{"formula": "Mg₇Zn₂Fe₂₁O₃₉N", "sg": "No. 1", "xc": "r²SCAN", "conventional cell volume [Å³]": 746.9, "number of formula units Z": 1}
{"formula": "cubic LiRhO₂", "xc": "r²SCAN", "unit cell volume [Å³]": 609.9, "number of atoms in the cell": 64}
{"formula": "lithium cobalt aluminum oxide Li₂CoAlO₄", "sg": "No. 12", "xc": "GGA-PBE", "unit-cell volume [Å³]": 132.1, "number of atoms in the cell": 16}
{"formula": "yttrium palladium carbide Y₄PdC₂", "sg": "No. 63", "xc": "r²SCAN", "volume of the unit cell (Z = 4) [Å³]": 571.8}
{"formula": "sodium lithium manganese fluoride Na₂LiMnF₆", "sg": "No. 14", "xc": "r²SCAN+U", "volume of the conventional unit cell (20 atoms) [Å³]": 222.4}
{"formula": "chromium iron silicide CrFeSi₂", "sg": "No. 4", "xc": "r²SCAN", "unit-cell volume [Å³]": 92.80, "number of atoms in the cell": 8}
{"formula": "titanium carbide Ti₃C₂", "sg": "No. 160", "xc": "GGA-PBE", "conventional cell volume (hexagonal axes) [Å³]": 182.9, "number of atoms in the cell": 15}
{"formula": "Hf-Zr-Zn compound HfZr₄Zn₃", "sg": "No. 123", "xc": "r²SCAN", "unit-cell volume (8 atoms) [Å³]": 156.6}
{"formula": "Ta2NbVS10", "sg": "Pm", "xc": "r²SCAN+D3(BJ)", "unit cell volume [Å³]": 377.0, "number of formula units Z": 1, "volume per atom [Å³]": 26.93}
{"formula": "wurtzite SiC", "xc": "MS2", "unit cell volume [Å³]": 41.58, "number of formula units Z": 2}
{"formula": "SnSrTi2O6", "sg": "P4mm", "xc": "r²SCAN", "cell volume (10 atoms) [Å³]": 123.8}
{"formula": "calcium strontium titanium oxide Ca₂SrTi₃O₉", "sg": "No. 38", "xc": "rigid-ion Morse (force field)", "remark": "doubtful", "unit cell volume (30 atoms) [Å³]": 348.6}
{"formula": "hcp Ti", "xc": "r²SCAN", "unit cell volume (2 atoms) [Å³]": 34.69, "volume per atom [Å³]": 17.34}
{"formula": "Ba-Y compound BaY", "sg": "No. 59", "xc": "PET-OMAD-S (machine-learned potential)", "volume of the unit cell [Å³]": 156.3, "number of atoms in the cell": 4}
{"formula": "V-Pd-Ag compound VPd₉Ag₂", "sg": "No. 123", "xc": "r²SCAN", "unit-cell volume (12 atoms) [Å³]": 181.8}
{"formula": "ZrBH", "sg": "R-3m", "xc": "GGA-PBE", "volume of the unit cell (hexagonal axes) [Å³]": 174.8, "number of formula units Z": 6}
{"formula": "Sr₂H₃NO₆", "sg": "No. 189", "xc": "r²SCAN", "unit cell volume (12 atoms) [Å³]": 134.0}
{"formula": "Pb₇Cl₂F₁₂", "sg": "No. 174", "xc": "r²SCAN", "volume of the conventional unit cell [Å³]": 361.6, "number of formula units Z": 1}
{"formula": "LaPO4", "sg": "P21/c", "xc": "MS2", "unit-cell volume (Z = 4) [Å³]": 306.0}
{"formula": "LiV₃O₆(TeO₃)₂", "sg": "No. 2", "xc": "r²SCAN", "unit-cell volume (Z = 2) [Å³]": 458.6}
{"formula": "strontium palladium platinum oxide Sr₂PdPtO₆", "sg": "No. 149", "xc": "SevenNet-0 (machine-learned potential)", "conventional cell volume (10 atoms) [Å³]": 159.3, "volume per atom [Å³]": 15.93}
{"formula": "strontium nickel manganese germanide SrNiMnGe₂", "sg": "No. 119", "xc": "MACE-MPA-0 (machine-learned potential)", "conventional cell volume [Å³]": 187.0, "number of formula units Z": 2}
{"formula": "terbium niobium oxide TbNbO₄", "sg": "No. 12", "xc": "r²SCAN", "conventional cell volume [Å³]": 370.1, "number of formula units Z": 4}
{"formula": "Tb4CoAg", "sg": "F-43m", "xc": "GGA-PBE", "volume of the unit cell (96 atoms) [Å³]": 2380}